Computed values

formula  space group  case  theory  result
LaAuS2  Pnnm, No. 58  -  HSE06 hybrid DFT  calculated Eg^dir 2.36 eV; calculated SOC-corrected band gap 2.06 eV; calculated min. direct gap (incl. SOC) 2.06 eV
Pb5Se7  C2/m, No. 12  -  DFT (PBEsol)  density 7.888 g/cm^3; mean nearest-neighbour distance 2.872 Å; unit-cell edge length b 4.113 Å; conventional unit-cell parameter β 102.1 °; mean first-shell distance at the Pb site 2.897 Å
ZrNiPt  Cmcm, No. 63  -  r2SCAN meta-GGA  Zr 4d PDOS at EF (states/eV/Zr atom) 0.95; Ni 3d PDOS at EF (states/eV/Ni atom) 0.32; Pt 5d PDOS at EF (states/eV/Pt atom) 0.33
CoNi2  -  (0001) film, about 12 Å thick ({111} on the underlying cubic axes)  DFT-LDA  density of states within about 0.2 eV of the Fermi energy 1.308 states/eV per atom; spin polarisation of the electronic states near the Fermi level -75.20 %; max. atomic spin moment ms 1.750 μB
SrZnSn(PO4)2  P-1, No. 2  lanthanum on the strontium site (LaSr)  r²SCAN with HSE06 band edges  number of singly occupied orbitals in the +1 charge state 0.00; number of singly occupied orbitals in the 0 charge state 1; number of singly occupied orbitals in the -1 charge state 0.00
Sr2ZnSbAs  Cmc2_1, No. 36  -  r²SCAN+rVV10  cell volume per atom 30 Å^3/atom
K2Pb2Ge2O7  P-3, No. 147  -  r2SCAN meta-GGA  germanium electric field gradient (Vzz) 9.50 ×10²¹ V/m²; EFG asymmetry parameter η at the Ge site 0.00; abs(CQ) for Ge 45.0 MHz; highest Ge NQR frequency 7.50 MHz
YMn2S4  P-1, No. 2  -  r2SCAN meta-GGA  me* at 3° from a 0.96 m0; electron effective mass along an axis tilted 6 degrees from [01−1] 2.9 m0; electron effective mass along an axis tilted 29 degrees from [1−1−1] 7.3 m0